DFT results

Mg2AsN3 (Cmc21) by r2SCAN → energy of formation -0.66 eV per atom
Co4Rh2Ni5 (P1) by PBEsol → energy of formation 0.03 eV per atom